Formula	Symmetry	Case	Functional	Result
AlBP₂	R3m, #160	-	optB88-vdW	lowest optical phonon at the zone centre (negative if imaginary) 137.9 cm⁻¹
FeF₃	P6₃22, #182	double counting: following, kelvin: 600	PBEsol+DMFT at 600 K, paramagnetic	paramagnet's gap by DMFT 5.8 eV; paramagnet's largest lasting local moment along one axis by DMFT 4.8 μB; largest instantaneous local moment along one axis by DMFT 4.83 μB